{"compound": "Pd8B2As", "space_group": "C2/m", "method": "r2SCAN", "unscreened Drude plasma frequency ħω_p [eV]": 4.45, "smallest principal Drude plasma energy ħω_p [eV]": 3.77, "−ε′/ε″ (633 nm)": 0.04, "absorptance averaged over the solar spectrum in the opaque limit [%]": 41, "T_vis of a 10 nm film [%]": 29, "hyperbolic bandwidth [eV]": 0.00}